## Ta$_{5}$Se$_{2}$ (I4/mmm)
rev-vdW-DF2 results
IP of the freestanding monolayer: 4.06 eV
vacuum level offset ΔE$_{vac}$ between the two sides of an isolated layer: 0.00 eV
computed E$_{g}$(monolayer) − E$_{g}$(bulk): 0.00 eV
net magnetic moment per unit area of a freestanding monolayer: 0 μB per nm²